First-principles data

| Crystal | Space group | System | Method | Result | lab value |
|---|---|---|---|---|---|
| 2H-CuO2Y | - | - | AM05 | calculated band gap 2.72 eV | CuO2Y (phase not stated): optical gap = 3.5 eV |
| CaGaRh | Pnma, no. 62 | - | r2SCAN | average Bader volume of Ca 13.6 Å3; average Bader volume of Rh 25.3 Å3; average Bader volume of Ga 18.9 Å3 | - |
| InNbO3 | R-3, no. 148 | atomically thin sheet, 1 ML | r2SCAN+rVV10 | cleaving energy 0.28 J/m^2 | - |
| RhV | Pm-3m, no. 221 | - | OFR2 | enthalpy of formation -0.21 eV/atom | - |
| BaLaNiSe3 | Cmcm | - | r2SCAN+rVV10 | net magnetization 0.00 Bohr magnetons per atom | - |
| MgN5O2P3Sr | P2_1/c, no. 14 | evaluated at temperature T = 600 K | r2SCAN | frequency at 50% cumulative lattice thermal conductivity for 100 nm grains 75 cm⁻¹; frequency at 90% cumulative lattice thermal conductivity for 100 nm grains 488 cm⁻¹ | - |
| O6Pb2TiZr | Cm, no. 8 | -4.5% isotropic strain within the (010) plane | HISS | mean atomic volume 12.8 Å³/atom | - |
| Al6Ga6La4Pd | Im-3m, no. 229 | - | a learned potential, Reuss's bound at 300 K, on a structure that the potential relaxed and DFT didn't | MLIP-predicted bulk modulus (Reuss average) at 300 K 75.0 GPa | - |